Computed values

* DyPdPb (space group P-62m): DFT-r2SCAN density of states at the Fermi energy 0.29 per eV per atom
* Ca<sub>2</sub>Rh<sub>2</sub>Zn (space group Immm): DFT-r2SCAN density of states at the Fermi energy 0.43 per eV per atom
* Ni<sub>2</sub>Al<sub>9</sub> (space group P2<sub>1</sub>/c): DFT-r2SCAN density of states at the Fermi energy 0.34 per eV per atom
* PuAgSn (space group P6<sub>3</sub>/mmc): DFT-r2SCAN density of states at the Fermi energy 1.20 per eV per atom
* Sr<sub>3</sub>Zn<sub>2</sub>Al<sub>3</sub> (space group Cmcm): DFT-r2SCAN density of states at the Fermi energy 0.56 per eV per atom
* YRuB<sub>2</sub> (space group Pnma): DFT-r2SCAN density of states at the Fermi energy 0.63 per eV per atom
* Ca<sub>2</sub>Sc<sub>2</sub>Sb<sub>2</sub>P (space group I4/mmm): r²SCAN+rVV10 density of states at the Fermi energy 0.60 per eV per atom
* Nb<sub>8</sub>Co<sub>2</sub>RhSb<sub>4</sub> (space group I-42m): DFT-r2SCAN density of states at the Fermi energy 0.71 per eV per atom
* La2IrPd (space group P21/m): DFT-r2SCAN density of states at the Fermi energy 0.54 per eV per atom
* Nb<sub>5</sub>WMn<sub>4</sub> (space group P4/mmm): DFT-r2SCAN density of states at the Fermi energy 0.54 per eV per atom
* Ra<sub>2</sub>LuIrO<sub>6</sub> (space group Fm-3m): DFT-r2SCAN density of states at the Fermi energy 0.30 per eV per atom
* Ni<sub>15</sub>RhAl<sub>4</sub> (space group P4/mmm): DFT-r2SCAN density of states at the Fermi energy 0.72 per eV per atom
* ZrGe<sub>3</sub> (space group Cmcm): DFT-r2SCAN density of states at the Fermi energy 0.24 per eV per atom
* Ni<sub>2</sub>ZnGa<sub>2</sub> (space group P-3m1): DFT-r2SCAN density of states at the Fermi energy 0.36 per eV per atom
* ZrFe<sub>4</sub>Si<sub>2</sub> (space group Pnnm): DFT-r2SCAN density of states at the Fermi energy 0.53 per eV per atom
* CaCrC (space group P4/nmm): r²SCAN+rVV10 density of states at the Fermi energy 0.44 per eV per atom